Computed values

InAlN₂ (space group R-3m, no. 166); DFT-PBEsol; volume per atom 10.4 Å^3/atom